Computed values

Calculations on AlN(11-20) with a trigonal La2O3(01-11) overlayer with r²SCAN+rVV10 with HSE06 band edges yield a valence-band edge of La2O3 above that of AlN of -1.02 eV and a conduction-band edge of La2O3 above that of AlN of -1.39 eV.